DFT results

formula; space group; case; functional; remark; result
KAgTeF6; P3; -; r2SCAN meta-GGA; -; "principal EFG component Vzz at the Te site -29.5 ×10²¹ V/m²; EFG asymmetry parameter η at the Te site 0.00"
elpasolite-type (NH4)2NaFeF6; -; -; r2SCAN+U; -; "first-neighbor distance r(N–H) 1.02 angstrom; first-neighbor distance r(Fe–F) 1.94 angstrom; first-neighbor distance r(Na–F) 2.32 angstrom"
MnSc4S7; Cm; -; r2SCAN meta-GGA; -; "maximum local magnetic moment 4.28 Bohr magnetons; saturation magnetization 0.00 T; magnetic energy difference ΔE = E_other − EFM (lowest-energy other order) -16 meV per magnetic atom"
B11 TiAu; P4/nmm; +1.6% uniaxial strain along [001]; PET-OMat-S (machine-learned potential); without LO-TO splitting; highest Γ-point phonon frequency 274 1/cm
SrMg2Cu2Sn2 intermetallic; R-3m; -; r2SCAN meta-GGA; -; "real dielectric function ε1(633 nm) 12; ε2 at 633 nm 19"
Zr6Fe7 intermetallic; R-3m; -; r2SCAN meta-GGA; -; g(EF) 0.63 per eV per atom
α-quartz-type BAsO4; -; C_O, site 6c at 0.13 0.72 0.29, in the growth that favours it most; r2SCAN with HSE06 band edges; further charges may be stable; formation energy (EF = Eg/2) 6.73 eV
YPd8Ga4 intermetallic; I4/mmm; -; r2SCAN meta-GGA; -; "plasma frequency ωp 4.63 eV; rms Fermi velocity ⟨v_F²⟩^(1/2) 5.57 ×10⁵ m/s; ρλ 13.8 ×10⁻¹⁶ Ω m²; lowest plasma frequency ωp 4.62 eV; maximum Drude plasma frequency 4.64 eV; resistivity–mean free path product along the best axis 12.6 ×10⁻¹⁶ Ω m²"
Pr2Ir3Al9 intermetallic; Cmcm; (100) facet; r2SCAN meta-GGA; -; WF 3.84 eV
MgHf2Co2Ir2Al; P-4m2; -; r2SCAN meta-GGA; -; "Hf 5d partial density of states at the Fermi level per eV per Hf atom 0.33; Co 3d partial density of states at the Fermi level per eV per Co atom 0.23; Ir 5d partial density of states at the Fermi level per eV per Ir atom 0.17; Al 3p partial density of states at the Fermi level per eV per Al atom 0.20"
TaNb2B4 (tantalum niobium boride); Immm; (101) facet, B-terminated, with Nb beneath; r2SCAN meta-GGA; -; outward relaxation of surface B atoms relative to the slab center -0.15 angstrom
BaSrCa2Sb2O; I4mm; at 600 K; r2SCAN+rVV10; -; "κph ∥ a 2.4 W/(m·K); lattice thermal conductivity along [010] 2.4 W/(m·K); phonon thermal conductivity parallel to c 0.90 W/(m·K)"
SnSi2CGe2; I-4m2; -; DFT (PBEsol); -; computed Eg 0.00 eV
Li2NpPuBr8 (lithium neptunium plutonium bromide); P-1; -; HSE06 hybrid DFT; -; computed min. direct gap 2.66 eV
Cu3Au2Si (copper gold silicide); Cm; -; r2SCAN meta-GGA; -; "small-sphere absorption in water over the 400–700 nm range 19 μm²/μm³; small-sphere absorption in water over the 700–1350 nm range 3.6 μm²/μm³"
Ag4HgGe2S7; Cc; -; r2SCAN, of the electrons alone, at long wavelengths; -; "birefringence magnitude 0.139; real part of the refractive index 2.682"